Simulation summary

Formula & Symmetry & System & measured & Method & Result \\
\hline
Ga₂N₇Sc₃Y₂ & R3m, #160 & -1.2% (0001) biaxial strain & - & HSE06 & computed smallest direct gap 1.993 eV \\
Al₅P₄Sb & I-4, #82 & - & - & HSE06 & computed smallest direct gap 2.345 eV \\
Be₄OTe₃ & P-43m, #215 & - & - & HSE06 & computed smallest direct gap 0.557 eV \\
Hg₂Mg₃STe₄ & R3m, #160 & +2% [1-100] uniaxial strain & - & r2SCAN & computed smallest direct gap 0.697 eV \\
gamma-copper(I) iodide & - & - & band gap 2.95 eV (298 K) & r2SCAN+D3(BJ) & computed smallest direct gap 1.746 eV \\
Ba₂CaSnTe₄ & P2/m, #10 & - & - & AM05 & computed smallest direct gap 1.688 eV \\
Cu₂In₂STe₃ & C2, #5 & +1.6% [001] uniaxial strain & - & HSE06 & computed smallest direct gap 1.018 eV; energy relative to the unstrained cell 0.758 meV/atom; uniaxial stress, positive in tension 0.622 GPa \\
Y2CuAgSe4 & Pm & +2.4% biaxial strain in the (001) plane & - & PBE0-1/3 & computed smallest direct gap 3.526 eV \\